Calculated properties

| crystal | symmetry | case | functional | remark | result |
|---|---|---|---|---|---|
| In2Ni2Ba | P4/nmm | - | r2SCAN | - | interband contribution to ε2 at 3 eV 7.7; interband contribution to ε2 at 5 eV 4.7 |
| Ga3Pt4La2Ge | P-4m2 | - | r2SCAN | - | La 5d electron count per atom (filled states) 2.0; lanthanum 5d band centre (filled states only, Fermi level at zero) -2.82 eV; La 4f electron count per atom (filled states) 0.2; lanthanum 4f band centre (filled states only, Fermi level at zero) -2.07 eV; Pt 5d electron count per atom (filled states) 8.9; platinum 5d band centre (filled states only, Fermi level at zero) -3.65 eV |
| ordered Hg0.25Cd0.75Te | P-43m | iron replacing cadmium, at the allowed chemical potentials that minimize its formation energy | r2SCAN+rVV10 with HSE06 band edges | - | formation energy in the +1 charge state with the Fermi level at the valence band maximum 0.18 eV; formation energy in the 0 charge state with the Fermi level at the valence band maximum 0.47 eV; formation energy in the -1 charge state with the Fermi level at the valence band maximum 1.81 eV |
| Pd3NiTi3As4 | Pm | - | r2SCAN | - | shear modulus μ 56.2 GPa; Young's modulus 149 GPa; negative ratio of transverse to axial strain 0.32; density 7.66 g/cc; bulk modulus B 139 GPa; elastic anisotropy (universal index) 0.25 |
| C24H28O11S2 | C2 | - | r2SCAN+rVV10 | - | second-order elastic constant C46 -0.5 GPa |
| Bi2RuNiZr2 | I-42d | holes | r2SCAN with spin–orbit coupling | The undoped crystal's own electrons and holes change the coefficient by 10 μV/K or more up to 10¹⁸ per cm³ at 600 K and up to 10¹⁹ at 900 K, and the second set's often at heavier doping and lower temperature too. Those values, of which some even have their sign reversed, hang on the gap, and on giving electrons and holes the same relaxation time. HSE06 gives these bands a gap of 0.67 eV | (S²σ/τ)_max at T = 300 K subject to abs(S) ≥ 100 μV/K 11 ×10¹⁰ W/(m K² s) |
| PuPa2Ba3N6 | C2/m | - | r2SCAN | - | DOS at the Fermi level (SOC included) 0.36 per eV per atom |
| Cu2CdSiSe1.5S2.5 | Pmn2_1 | random alloy | HSE06 | - | theoretical band gap with SOC 2.02 eV; theoretical bowing constant of the band gap 0.07 eV |